Calculated properties

## orthorhombic SnPb<sub>3</sub>Se<sub>4</sub> (Cmmm, no. 65)
DFT (r2SCAN) results
unit cell volume: 463.4 Å³
number of formula units Z: 2

## tetragonal Co<sub>2</sub>FeSb (I4/mmm, no. 139)
HSE12s results
remark: doubtful: the cell isn't fully relaxed
unit cell volume: 114.8 Å³
number of atoms in the cell: 8

## orthorhombic IrCe<sub>5</sub>LaSe<sub>2</sub> (Amm2, no. 38)
DFT (r2SCAN) results
volume of the unit cell: 449.4 Å³
number of formula units Z: 2
volume per atom: 24.97 Å³

## NaPuBr6 (R-3)
r2SCAN+U results
cell volume (hexagonal axes): 813.6 Å³
number of formula units Z: 3